Computed values

## TaFeRu2 (space group Fm-3m)
r2SCAN results
net spin moment: 1.19 Bohr magnetons per atom

## TiVF6 (space group Fm-3m)
PBE results
maximum magnetic moment on an individual atom: 1.86 μB
magnetic polarization J: 0.00 T
energy of the lowest non-ferromagnetic order relative to the ferromagnetic state: -13 meV per magnetic atom

## CdZnTe2 (space group R3m)
PET-OMAD-S (machine-learned potential) results
C44: 16.30 GPa
ν_VRH: 0.308
polycrystalline P-wave velocity: 3.391 km s⁻¹
isotropic aggregate VS: 1.785 km s⁻¹
Debye temperature (elastic): 189.1 K

## K2SnO3 (potassium stannate) (space group Cmc21)
HSE06 results
calculated bandgap energy: 3.93 eV